{"compound": "CaLaRh5As2", "space_group": "P4/mmm", "method": "r2SCAN", "energy above hull [meV/atom]": 58, "cohesive energy [eV/atom]": 5.07, "states at Fermi level [per eV per atom]": 0.42, "unenhanced Sommerfeld coefficient [mJ/(mol K²)]": 9.00, "density [g/cm³]": 8.73}
{"compound": "LaMg2AuIn", "space_group": "I4mm, tetragonal", "method": "r2SCAN", "energy above hull [meV/atom]": 49, "cohesive energy [eV/atom]": 3.19, "states at Fermi level [per eV per atom]": 0.80, "unenhanced Sommerfeld coefficient [mJ/(mol K²)]": 9.40, "density [g/cm³]": 6.65, "formation energy with spin-orbit coupling [eV/atom]": -0.573}
{"compound": "Ba4SrFe5O15", "space_group": "P4/mmm, tetragonal", "method": "r2SCAN+U", "energy above hull [meV/atom]": 39, "states at Fermi level [per eV per atom]": 0.16, "unenhanced Sommerfeld coefficient [mJ/(mol K²)]": 9.2, "density [g/cm³]": 6.28}
{"compound": "ZrIrP", "space_group": "P-62m, hexagonal", "method": "r2SCAN", "energy above hull [meV/atom]": 72, "cohesive energy [eV/atom]": 6.59, "states at Fermi level [per eV per atom]": 0.78, "unenhanced Sommerfeld coefficient [mJ/(mol K²)]": 5.52, "density [g/cm³]": 11.25, "formation energy with spin-orbit coupling [eV/atom]": -1.176}
{"compound": "Ni5Pt6", "space_group": "P1", "method": "r2SCAN", "energy above hull [meV/atom]": 48, "cohesive energy [eV/atom]": 5.30, "states at Fermi level [per eV per atom]": 0.79, "unenhanced Sommerfeld coefficient [mJ/(mol K²)]": 20.4, "density [g/cm³]": 16.38, "formation energy with spin-orbit coupling [eV/atom]": -0.074}
{"compound": "Ba2RhN2", "space_group": "I4/mmm", "method": "r2SCAN", "energy above hull [meV/atom]": 101, "cohesive energy [eV/atom]": 4.35, "states at Fermi level [per eV per atom]": 0.68, "unenhanced Sommerfeld coefficient [mJ/(mol K²)]": 7.95, "density [g/cm³]": 6.01}
{"compound": "YAu2Sn2", "space_group": "P2_1/m, monoclinic", "method": "r2SCAN", "energy above hull [meV/atom]": 113, "cohesive energy [eV/atom]": 4.01, "states at Fermi level [per eV per atom]": 0.28, "unenhanced Sommerfeld coefficient [mJ/(mol K²)]": 3.35, "density [g/cm³]": 9.86, "formation energy with spin-orbit coupling [eV/atom]": -0.527}
{"compound": "La2CuGa3Al4", "space_group": "P-4m2, tetragonal", "method": "r2SCAN", "energy above hull [meV/atom]": 36, "cohesive energy [eV/atom]": 4.00, "states at Fermi level [per eV per atom]": 0.23, "unenhanced Sommerfeld coefficient [mJ/(mol K²)]": 5.5, "density [g/cm³]": 5.51}
{"compound": "Y5Pd4Al", "space_group": "P4/mmm, tetragonal", "method": "r2SCAN", "energy above hull [meV/atom]": 36, "cohesive energy [eV/atom]": 4.86, "states at Fermi level [per eV per atom]": 0.54, "unenhanced Sommerfeld coefficient [mJ/(mol K²)]": 12.7, "density [g/cm³]": 6.81}
{"compound": "Nb2VMn5B2", "space_group": "P4/mbm", "method": "r2SCAN", "energy above hull [meV/atom]": 109, "cohesive energy [eV/atom]": 4.89, "states at Fermi level [per eV per atom]": 0.52, "unenhanced Sommerfeld coefficient [mJ/(mol K²)]": 12.2, "density [g/cm³]": 7.52}
{"compound": "Ta12P7", "space_group": "P-6", "method": "r2SCAN", "energy above hull [meV/atom]": 47, "cohesive energy [eV/atom]": 7.09, "states at Fermi level [per eV per atom]": 0.31, "unenhanced Sommerfeld coefficient [mJ/(mol K²)]": 14.1, "density [g/cm³]": 13.48, "formation energy with spin-orbit coupling [eV/atom]": -0.819}
{"compound": "Sc3Pd2Cu", "space_group": "P-3m1, trigonal", "method": "r2SCAN", "energy above hull [meV/atom]": 2, "cohesive energy [eV/atom]": 4.72, "states at Fermi level [per eV per atom]": 0.67, "unenhanced Sommerfeld coefficient [mJ/(mol K²)]": 9.54, "density [g/cm³]": 6.47}
{"compound": "Sr2PtAu3Sn4", "space_group": "P-4m2, tetragonal", "method": "r2SCAN", "energy above hull [meV/atom]": 35, "cohesive energy [eV/atom]": 3.89, "states at Fermi level [per eV per atom]": 0.44, "unenhanced Sommerfeld coefficient [mJ/(mol K²)]": 10.3, "density [g/cm³]": 9.64, "formation energy with spin-orbit coupling [eV/atom]": -0.632}
{"compound": "Ca2LaNi4Ga2", "space_group": "C2/m", "method": "r2SCAN", "energy above hull [meV/atom]": 7, "cohesive energy [eV/atom]": 4.01, "states at Fermi level [per eV per atom]": 0.59, "unenhanced Sommerfeld coefficient [mJ/(mol K²)]": 12.60, "density [g/cm³]": 5.86}
{"compound": "Fe3ZnB2", "space_group": "C2/m, monoclinic", "method": "r2SCAN", "energy above hull [meV/atom]": 42, "cohesive energy [eV/atom]": 4.81, "states at Fermi level [per eV per atom]": 0.42, "unenhanced Sommerfeld coefficient [mJ/(mol K²)]": 5.94, "density [g/cm³]": 7.31}
{"compound": "SrInAs", "space_group": "Pnma, orthorhombic", "method": "r2SCAN+rVV10", "energy above hull [meV/atom]": 13, "cohesive energy [eV/atom]": 3.50, "states at Fermi level [per eV per atom]": 0.14, "unenhanced Sommerfeld coefficient [mJ/(mol K²)]": 0.96, "density [g/cm³]": 5.31}
{"compound": "Ba2RuPdGa6", "space_group": "R-3m, rhombohedral", "method": "r2SCAN", "energy above hull [meV/atom]": 50, "cohesive energy [eV/atom]": 3.68, "states at Fermi level [per eV per atom]": 0.38, "unenhanced Sommerfeld coefficient [mJ/(mol K²)]": 9.1, "density [g/cm³]": 6.70}
{"compound": "SrPd4In2", "space_group": "I4/mcm, tetragonal", "method": "r2SCAN", "energy above hull [meV/atom]": 6, "cohesive energy [eV/atom]": 3.95, "states at Fermi level [per eV per atom]": 0.42, "unenhanced Sommerfeld coefficient [mJ/(mol K²)]": 6.93, "density [g/cm³]": 8.70}
{"compound": "HfZr3W8", "space_group": "R3m", "method": "r2SCAN", "energy above hull [meV/atom]": 0.0, "cohesive energy [eV/atom]": 7.41, "states at Fermi level [per eV per atom]": 0.40, "unenhanced Sommerfeld coefficient [mJ/(mol K²)]": 11.2, "density [g/cm³]": 14.44, "formation energy with spin-orbit coupling [eV/atom]": -0.129}
{"compound": "SrRhPt", "space_group": "Imma", "method": "r2SCAN", "energy above hull [meV/atom]": 0.0, "cohesive energy [eV/atom]": 4.97, "states at Fermi level [per eV per atom]": 0.50, "unenhanced Sommerfeld coefficient [mJ/(mol K²)]": 3.54, "density [g/cm³]": 11.04, "formation energy with spin-orbit coupling [eV/atom]": -0.645}
{"compound": "CaFeP", "space_group": "P4/nmm, tetragonal", "method": "r2SCAN+rVV10", "energy above hull [meV/atom]": 94, "cohesive energy [eV/atom]": 4.35, "states at Fermi level [per eV per atom]": 0.11, "unenhanced Sommerfeld coefficient [mJ/(mol K²)]": 0.81, "density [g/cm³]": 3.99}
{"compound": "Ba2PdGa", "space_group": "R3m", "method": "r2SCAN+rVV10", "energy above hull [meV/atom]": 6, "cohesive energy [eV/atom]": 3.52, "states at Fermi level [per eV per atom]": 0.73, "unenhanced Sommerfeld coefficient [mJ/(mol K²)]": 6.84, "density [g/cm³]": 4.92}
{"compound": "Y8CoGa2", "space_group": "C2/m, monoclinic", "method": "r2SCAN", "energy above hull [meV/atom]": 73, "cohesive energy [eV/atom]": 4.19, "states at Fermi level [per eV per atom]": 0.70, "unenhanced Sommerfeld coefficient [mJ/(mol K²)]": 18.0, "density [g/cm³]": 5.14}
{"compound": "NbVPd4", "space_group": "Pmmm, orthorhombic", "method": "r2SCAN", "energy above hull [meV/atom]": 14, "cohesive energy [eV/atom]": 4.95, "states at Fermi level [per eV per atom]": 0.64, "unenhanced Sommerfeld coefficient [mJ/(mol K²)]": 9.12, "density [g/cm³]": 10.48}
{"compound": "CrPaSb2O8", "space_group": "Cmmm, orthorhombic", "method": "r2SCAN+U", "energy above hull [meV/atom]": 205, "states at Fermi level [per eV per atom]": 0.09, "unenhanced Sommerfeld coefficient [mJ/(mol K²)]": 2.5, "density [g/cm³]": 6.93, "formation energy with spin-orbit coupling [eV/atom]": -2.259}
{"compound": "BaZn2SnGe", "space_group": "I4mm", "method": "r2SCAN", "energy above hull [meV/atom]": 23, "cohesive energy [eV/atom]": 2.86, "states at Fermi level [per eV per atom]": 0.18, "unenhanced Sommerfeld coefficient [mJ/(mol K²)]": 2.10, "density [g/cm³]": 6.42, "formation energy with spin-orbit coupling [eV/atom]": -0.434}
{"compound": "Cu5Au6Zn", "space_group": "Immm", "method": "r2SCAN", "energy above hull [meV/atom]": 0.0, "cohesive energy [eV/atom]": 3.54, "states at Fermi level [per eV per atom]": 0.28, "unenhanced Sommerfeld coefficient [mJ/(mol K²)]": 8.0, "density [g/cm³]": 14.74, "formation energy with spin-orbit coupling [eV/atom]": -0.100}
{"compound": "Sc2MgPd4Al", "space_group": "R-3m, rhombohedral", "method": "r2SCAN", "energy above hull [meV/atom]": 0.0, "cohesive energy [eV/atom]": 4.62, "states at Fermi level [per eV per atom]": 0.52, "unenhanced Sommerfeld coefficient [mJ/(mol K²)]": 9.68, "density [g/cm³]": 7.18}
{"compound": "Ba2Ca", "space_group": "R-3m, rhombohedral", "method": "r2SCAN", "energy above hull [meV/atom]": 15, "cohesive energy [eV/atom]": 2.04, "states at Fermi level [per eV per atom]": 0.59, "unenhanced Sommerfeld coefficient [mJ/(mol K²)]": 4.17, "density [g/cm³]": 2.96}
{"compound": "RbLiUTe3", "space_group": "P2_1/m, monoclinic", "method": "r2SCAN+rVV10", "energy above hull [meV/atom]": 27, "cohesive energy [eV/atom]": 3.82, "states at Fermi level [per eV per atom]": 0.52, "unenhanced Sommerfeld coefficient [mJ/(mol K²)]": 7.38, "density [g/cm³]": 5.50, "formation energy with spin-orbit coupling [eV/atom]": -1.158}
{"compound": "Y4C2Se", "space_group": "R-3m, rhombohedral", "method": "r2SCAN+rVV10", "energy above hull [meV/atom]": 26, "cohesive energy [eV/atom]": 6.05, "states at Fermi level [per eV per atom]": 0.38, "unenhanced Sommerfeld coefficient [mJ/(mol K²)]": 6.30, "density [g/cm³]": 5.03}
{"compound": "GdRhPt", "space_group": "Imma, orthorhombic", "method": "r2SCAN", "energy above hull [meV/atom]": 1, "cohesive energy [eV/atom]": 6.00, "states at Fermi level [per eV per atom]": 0.76, "unenhanced Sommerfeld coefficient [mJ/(mol K²)]": 5.40, "density [g/cm³]": 13.79, "formation energy with spin-orbit coupling [eV/atom]": -0.955}